Simulation summary

[vdW-DF-C09] triclinic ZrSeTe [P1, no. 1] (remark: doubtful: it includes the strain energy of another functional's geometry): total energy with respect to the P21/m-ordered phase = -3.333 meV/atom